DFT results

ZrV$_{2}$Al$_{4}$ [I4/mmm]
functional: r2SCAN meta-GGA
shear modulus of elasticity: 98.8 GPa
tensile modulus: 233 GPa
Poisson ratio (ν): 0.18
theoretical density: 4.46 g/cm3
bulk modulus −V(∂P/∂V): 121 GPa
universal anisotropic index: 0.24

Bi$_{4}$SiSe$_{7}$ [P-3m1]
functional: r2SCAN+rVV10
shear modulus of elasticity: 22.7 GPa
tensile modulus: 56.3 GPa
Poisson ratio (ν): 0.24
theoretical density: 7.11 g/cm3
bulk modulus −V(∂P/∂V): 33.3 GPa
universal anisotropic index: 1.3

Hf$_{2}$IrAl$_{8}$ [P4/mmm]
functional: r2SCAN meta-GGA
shear modulus of elasticity: 74.7 GPa
tensile modulus: 186 GPa
Poisson ratio (ν): 0.25
theoretical density: 6.87 g/cm3
bulk modulus −V(∂P/∂V): 123 GPa
universal anisotropic index: 0.06

C10H8BrNO2 [P-1]
functional: r2SCAN+rVV10
shear modulus of elasticity: 4.3 GPa
tensile modulus: 11.6 GPa
Poisson ratio (ν): 0.36
theoretical density: 1.86 g/cm3
bulk modulus −V(∂P/∂V): 13.4 GPa
universal anisotropic index: 7.9